DFT results

FeCo4Al3 in Im-3m, (321) surface
functional: r2SCAN
surface energy per unit area: 2.64 J/m^2

AlLa3O6 in Cmc2_1, T = 300 K
functional: r2SCAN
lattice component of thermal conductivity (κ_l): 3.1 W/(m K)
lattice contribution to thermal conductivity in the isotopically pure limit: 3.1 W/(m K)
lattice thermal conductivity at a grain size of 100 nm: 2.2 W/(m K)
phonon thermal diffusivity: 1.5 mm²/s
C_V/V: 2.14 MJ/(m³ K)
anharmonic phonon linewidth as a percentage of phonon frequency (weighted by heat capacity): 2.5

(100)-oriented AlY2Ge2Si surface in Pnma
functional: r2SCAN
work function: 4.12 eV

Ba3InCmS6 in R-3c
functional: r²SCAN+rVV10
effective mass of conduction electrons within the a–b plane: 1.1 m_e
electron effective mass m_e* along the c direction: 0.56 m_e

ScRh3Ge in Pnma
functional: r2SCAN
V/N: 15.2 Å³ per atom

Al2Au2U in P4/nmm
functional: r2SCAN
net magnetization: 0.00 μB/atom

Li2CaSrP2 in P-3m1
functional: HSE06
calculated minimum direct band gap: 2.228 eV

Cu8TeS4 in Cm
functional: r2SCAN
V/N: 17.9 Å³ per atom